First-principles data

[DFT-r2SCAN] orthorhombic La₂Pt₅Cu₅ (space group Pmmm): energy above the convex hull = 2 meV atom⁻¹, cohesive energy (E_coh) = 5.33 eV per atom, electronic density of states at the Fermi level N(EF) = 0.41 per eV per atom, bare Sommerfeld coefficient = 11.6 mJ/(mol K²), density ρ = 12.84 g cm⁻³, energy of formation including the spin-orbit interaction = -0.672 eV per atom
[DFT-r2SCAN] tetragonal CrFeRu₂ (space group P4/mmm): energy above the convex hull = 99 meV atom⁻¹, cohesive energy (E_coh) = 5.09 eV per atom, electronic density of states at the Fermi level N(EF) = 0.92 per eV per atom, bare Sommerfeld coefficient = 8.68 mJ/(mol K²), density ρ = 9.88 g cm⁻³
[DFT-r2SCAN] tetragonal Sr₂Au₄Sn₃Bi (space group P-4m2): energy above the convex hull = 14 meV atom⁻¹, cohesive energy (E_coh) = 3.49 eV per atom, electronic density of states at the Fermi level N(EF) = 0.38 per eV per atom, bare Sommerfeld coefficient = 9.1 mJ/(mol K²), density ρ = 9.78 g cm⁻³, energy of formation including the spin-orbit interaction = -0.558 eV per atom
[PBEsol+DMFT] tetragonal MgTaRh₂ (space group P4/mmm): electronic specific heat coefficient = 7.748 mJ/(mol K²)